{"compound": "K4OBr2", "space_group": "I4/mmm", "system": "(101) slab, a half layer of K termination above Br", "method": "r2SCAN+rVV10", "scalar surface stress ½ Tr f (positive if tensile) [N/m]": -0.2}
{"compound": "Ga2Te2Se", "space_group": "Cc", "method": "r2SCAN+rVV10", "minimum Ga–Se interatomic distance [angstrom]": 2.46, "minimum Ga–Te interatomic distance [angstrom]": 2.54}
{"compound": "Zn6Te5Se", "space_group": "C2/m", "method": "HSE06", "computed band gap [eV]": 0.00}
{"compound": "La(SeO3)F", "space_group": "P21/m", "system": "hole carriers", "method": "HSE06+SOC", "thermoelectric power at 600 K and a carrier density of 1e+18 cm⁻³ [μV K⁻¹]": 726, "thermoelectric power at 600 K and a carrier density of 1e+19 cm⁻³ [μV K⁻¹]": 527, "thermoelectric power at 600 K and a carrier density of 1e+20 cm⁻³ [μV K⁻¹]": 331, "thermoelectric power at 600 K and a carrier density of 1e+21 cm⁻³ [μV K⁻¹]": 146}